Computed values

Task: estimate the DFT-PBE result for Gd₂Ba₃P₄S₁₆ in Pbcn.
Answer: unit cell volume 2611 Å³, number of formula units Z 4 and volume per atom 26.11 Å³

Q: What does DFT-r2SCAN give for Ba₄SiGeO₈ in Pm?
A: The unit cell volume is 247.3 Å³ and the number of formula units Z is 1.